Mg4Au2Sn in R-3m, (0001) surface, 7.7 Å film / DFT (r2SCAN) / average nearest-neighbour interatomic distance 2.826 angstrom / height difference between the highest and lowest nuclei in the film 6.005 angstrom / shortest interatomic contact 2.791 angstrom
SnTiMoS6 in P3m1, on the lattice of SnZrMoS6 / r2SCAN+rVV10 / average nearest-neighbour interatomic distance 2.490 angstrom / average Ti-site bond length (6 nearest neighbors) 2.453 angstrom
(10-10) intermetallic Ba2Ag surface in P-3m1, #164, 4.1 Å thin film / DFT (r2SCAN) / average nearest-neighbour interatomic distance 3.252 angstrom / height difference between the highest and lowest nuclei in the film 2.005 angstrom / shortest interatomic contact 3.252 angstrom
Sn4SSe3 in P4/mmm, #123, constrained to the Pb4SSe3 lattice / DFT (PBEsol) / average nearest-neighbour interatomic distance 2.993 angstrom / average Sn-site bond length (6 nearest neighbors) 3.028 angstrom